Simulation summary

Within r²SCAN, cubic ZrOS (remark: signs depend on the cell's orientation) is found to have an ions' part of the Pockels coefficient (r41) of -1.06 pm/V.